{"formula": "Ni3RhGe4", "sg": "Pm", "xc": "r2SCAN", "E_form [eV atom⁻¹]": -0.34}
{"formula": "GaAlNAs", "sg": "P222_1", "case": "(010) in-plane biaxial strain of -1%", "xc": "N12-SX", "remark": "doubtful: the average over energy may be far from the value at the Fermi level itself, and can even change the other way", "near-Fermi-level density of states (DOS, window half-width ≈ 0.2 eV) [states/eV per atom]": 0.087}
{"formula": "Ca4Au5Ge3", "sg": "Pm", "xc": "r2SCAN+rVV10", "atomic volume [Å³/atom]": 21.1}
{"formula": "Rb3IO5", "sg": "Cmcm", "case": "hole transport", "xc": "HSE06 + SOC", "remark": "The holes are so heavy that they may hop rather than move in bands, which the calculation assumes", "thermoelectric power at 900 K and a carrier density of 1e+18 cm⁻³ [μV K⁻¹]": 840, "thermoelectric power at 900 K and a carrier density of 1e+19 cm⁻³ [μV K⁻¹]": 642, "thermoelectric power at 900 K and a carrier density of 1e+20 cm⁻³ [μV K⁻¹]": 444, "thermoelectric power at 900 K and a carrier density of 1e+21 cm⁻³ [μV K⁻¹]": 244}
{"formula": "Mg2NiRh2PdZn2", "sg": "P-4m2", "xc": "r2SCAN", "Zn 3d electron count per atom (filled states)": 10, "centroid of the occupied Zn 3d PDOS (E_F = 0) [eV]": -6.82}
{"formula": "AuIrS2", "sg": "R-3m", "xc": "rSCAN", "calculated band gap E_g [eV]": 1.30}
{"formula": "K3LiNp2Te6", "sg": "C2/m", "xc": "r2SCAN+rVV10", "atomization energy per atom [eV atom⁻¹]": 3.67, "mass per unit volume [g/cm3]": 5.38, "DFT+SOC formation energy [eV atom⁻¹]": -1.225}
{"formula": "YBiNi2O6", "sg": "R3", "case": "T = 600 K", "xc": "r2SCAN+U", "Λ_median of heat-carrying phonons [nm]": 30, "median group speed of heat-conducting phonon modes [km/s]": 2.9, "median heat-carrier lifetime [ps]": 9.1}